{"formula": "RhPtZnIn", "sg": "Pmmm", "xc": "PBEsol", "lowest optical-branch frequency at the BZ center (negative for an imaginary mode) [cm⁻¹]": 97.02, "electron-phonon interaction constant lambda": 0.151, "conduction-electron mean free path at room temperature [nm]": 25.02}
{"formula": "Be2Sn2PAs3", "sg": "C2", "case": "+3% biaxial strain in the (001) plane", "xc": "PET-OMAD-S (machine-learned potential)", "lowest optical-branch frequency at the BZ center (negative for an imaginary mode) [cm⁻¹]": 82.36}
{"formula": "tetragonal Ga2ZnGeN4", "sg": "#121", "xc": "PBEsol", "lowest optical-branch frequency at the BZ center (negative for an imaginary mode) [cm⁻¹]": 174.8, "average high-frequency dielectric constant": 6.104, "directionally averaged long-wavelength refractive index": 2.471, "optical birefringence (extraordinary minus ordinary)": 0.009}
{"formula": "hexagonal ReUB3", "sg": "#194", "case": "(0001) biaxial strain, ε = +3.6%", "xc": "SevenNet-l3i5 (machine-learned potential)", "lowest optical-branch frequency at the BZ center (negative for an imaginary mode) [cm⁻¹]": 90.23}
{"formula": "tetragonal Ga5FeHf", "sg": "#123", "case": "uniaxial strain ε = -1.2% along [100]", "xc": "PBEsol", "lowest optical-branch frequency at the BZ center (negative for an imaginary mode) [cm⁻¹]": 98.91}
{"formula": "CdN6", "sg": "C2", "xc": "r²SCAN", "lowest optical-branch frequency at the BZ center (negative for an imaginary mode) [cm⁻¹]": 52.52, "average high-frequency dielectric constant": 3.329, "directionally averaged long-wavelength refractive index": 1.825}
{"formula": "rhombohedral Ga6InP7", "sg": "#160", "case": "(0001) biaxial strain, ε = -1%", "xc": "r²SCAN", "lowest optical-branch frequency at the BZ center (negative for an imaginary mode) [cm⁻¹]": 41.78}
{"formula": "hexagonal CuYGe", "sg": "#186", "case": "at the lattice parameters of YAuGe", "xc": "r²SCAN", "lowest optical-branch frequency at the BZ center (negative for an imaginary mode) [cm⁻¹]": 78.05}